| formula | symmetry | functional | remark | result |
|---|---|---|---|---|
| Gd<sub>7</sub>TiV<sub>7</sub>SiO<sub>32</sub> | Fmm2, No. 42 | DFT-HSE06 | - | unit cell volume 2548 Å³; number of formula units Z 4 |
| Ga<sub>3</sub>BNSb<sub>3</sub> | Amm2, No. 38 | PET-OMAD-S (machine-learned potential) | - | unit cell volume (16 atoms) 332.6 Å³; volume per atom 20.79 Å³ |
| Ga2Al3Sb4P | Cm | N12 | - | cell volume V 532.0 Å³; number of formula units Z 2 |
| HfS<sub>2</sub> | P4<sub>2</sub>/nmc, No. 137 | DFT-r2SCAN | - | cell volume V (Z = 2) 122.8 Å³; volume per atom 20.46 Å³ |
| Mg<sub>3</sub>IrNi<sub>2</sub>In<sub>3</sub> | P-62m, No. 189 | DFT-r2SCAN | - | volume of the unit cell (Z = 1) 153.4 Å³ |
| BSCl | P2<sub>1</sub>/c, No. 14 | r2SCAN+rVV10 | - | unit cell volume 208.4 Å³; number of formula units Z 4 |
| HfNiSi<sub>2</sub> | P4/nmm, No. 129 | DFT-HSE06 | - | volume of the unit cell (Z = 2) 118.3 Å³ |
| Rb<sub>2</sub>NaRhI<sub>4</sub>Br<sub>2</sub> | C2/m, No. 12 | MACE-MPA-0+D3(BJ) (machine-learned potential) | - | cell volume 717.9 Å³; number of formula units Z 2 |
| BaSrScRuO<sub>6</sub> | F-43m, No. 216 | DFT-r2SCAN | not the ground state | cell volume 525.0 Å³; number of atoms in the cell 40 |
| zinc-blende GaAs | F-43m, No. 216 | DFT (LDA) | - | unit cell volume (8 atoms) 178.7 Å³ |
| SnSiO<sub>4</sub> | I4<sub>1</sub>/amd, No. 141 | DFT-r2SCAN | - | unit cell volume 253.7 Å³; number of formula units Z 4 |
| C<sub>14</sub>H<sub>18</sub>O<sub>4</sub> | P2<sub>1</sub>, No. 4 | r2SCAN+rVV10 | - | cell volume V (Z = 2) 616.3 Å³; volume per atom 8.560 Å³ |